We ran r2SCAN+rVV10 on BiCuTe2 (10-13) in P3m1 and found that its surface energy per unit area is 0.36 J m⁻².

We ran r2SCAN+rVV10 on the (100) surface of B19 TiAu in Pmma and found that its surface energy per unit area is 1.95 J m⁻².

We ran LAK on wurtzite GaN (10-10) (t_film = 11.0 Å) (remark: doubtful: it includes the strain energy of another functional's geometry) and found that its surface energy per unit area is 1.87 J m⁻².

When alpha-CsHF2 (100) in I4/mcm (t_film = 12.2 Å) is calculated with DFT (LDA) (remark: doubtful: it includes the strain energy of another functional's geometry), the surface energy per unit area is 0.29 J m⁻².

We ran PET-OMat-S (machine-learned potential) on the (110) surface of TiMnZnPb in Pmm2 (7.1 Å film) and found that its surface energy per unit area is 0.61 J m⁻².

We ran DFT (r2SCAN) on MgNiSi (101) in Pnma (NM calculation) and found that its surface energy per unit area is 1.18 J m⁻².

We ran PET-OMat-S+D3(BJ) (machine-learned potential) on Sr2H3I (11-20) in P-3m1 (t_film = 4.2 Å) and found that its surface energy per unit area is 0.54 J m⁻².

We ran SevenNet-l3i5 (machine-learned potential) on TiW2 (100) in Fmmm (t_film = 9.5 Å) and found that its surface energy per unit area is 3.78 J m⁻².

When Hf3Zr2N5 (010) in Immm (t_film = 6.8 Å) is calculated with DFT (r2SCAN), the surface energy per unit area is 1.61 J m⁻².

When MgZnO2 (11-20) in R-3m (t_film = 9.0 Å) is calculated with DFT (PBEsol), the surface energy per unit area is 1.89 J m⁻².

We ran DFT (r2SCAN) on the (331) surface of LiRhIn2 in Fm-3m and found that its surface energy per unit area is 0.98 J m⁻².

When LuPt2Si (101) in Pnma is calculated with DFT (r2SCAN), the surface energy per unit area is 1.57 J m⁻².

We ran DFT (r2SCAN) on the (110) surface of ZrGeTe4 in Cmc21 (11.6 Å film) and found that its surface energy per unit area is 0.58 J m⁻².

We ran SevenNet-l3i5 (machine-learned potential) on LaAgF4 (11-20) in R-3m (t_film = 4.1 Å) and found that its surface energy per unit area is 0.28 J m⁻².

We ran DFT (PBE) on orthorhombic ZnGeN2 (010) in Pna21 (t_film = 6.5 Å) and found that its surface energy per unit area is 1.53 J m⁻².

We ran SevenNet-0 (machine-learned potential) on Ru2CoAl3 (100) in Cmmm (t_film = 4.1 Å) and found that its surface energy per unit area is 2.10 J m⁻².

We ran DFT (r2SCAN) on Sc3PbO (100) in Pm-3m and found that its surface energy per unit area is 0.90 J m⁻².

We ran DFT (r2SCAN) on the (111) surface of Ir3Ge7 in Im-3m and found that its surface energy per unit area is 0.98 J m⁻².

We ran DFT (r2SCAN) on LaCu (110) in Pm-3m and found that its surface energy per unit area is 0.80 J m⁻².

We ran DFT (PBEsol) on M'-LuTaO4 (010) in P2/c (t_film = 10.8 Å) and found that its surface energy per unit area is 0.72 J m⁻².

When α-CsPbI3 (100) in Pm-3m is calculated with r2SCAN+rVV10, the surface energy per unit area is 0.15 J m⁻².

We ran DFT (LDA) on the (101) surface of InTe in I4/mcm (5.4 Å film) (remark: doubtful: it includes the strain energy of another functional's geometry) and found that its surface energy per unit area is 0.26 J m⁻².

We ran DFT (LDA) on Y3Au2 (100) in P4/mbm (t_film = 12.1 Å) (remark: doubtful: it includes the strain energy of another functional's geometry) and found that its surface energy per unit area is 1.35 J m⁻².

We ran PBE+D3(BJ) on wurtzite ZnTe (10-10) (t_film = 3.7 Å) (remark: doubtful: it includes the strain energy of another functional's geometry) and found that its surface energy per unit area is 0.45 J m⁻². Experiment gives ZnTe (F-43m) a surface energy of 0.56 J/m² ((110) face, fracture energy, fracture experiments).

When ScBeB (10-12) in P63/mmc is calculated with DFT (r2SCAN), the surface energy per unit area is 1.94 J m⁻².

When ZrTaC2 (11-20) in R-3m (t_film = 6.4 Å) is calculated with MACE-MPA-0 (machine-learned potential), the surface energy per unit area is 2.94 J m⁻².

When the (010) surface of Ga3Sb2P in Imm2 (18.7 Å film) is calculated with r2SCAN+D3(BJ), the surface energy per unit area is 0.70 J m⁻².

When PbSn2S6 (10-11) in P-31m is calculated with r2SCAN+rVV10, the surface energy per unit area is 0.27 J m⁻².

We ran DFT (PBE) on MgCdZnO3 (11-20) in P3m1 (t_film = 5.0 Å) and found that its surface energy per unit area is 0.85 J m⁻².

When the (110) surface plane of argutite (GeO2) (t_film = 6.3 Å) is calculated with rigid-ion Morse (force field), the surface energy per unit area is 1.76 J m⁻².

We ran DFT (PBEsol) on gamma-TiAl (110) in P4/mmm (t_film = 6.0 Å) and found that its surface energy per unit area is 1.88 J m⁻².

We ran r2SCAN+rVV10 on TiGe2N4 (0001) in P-3m1 and found that its surface energy per unit area is 0.24 J m⁻².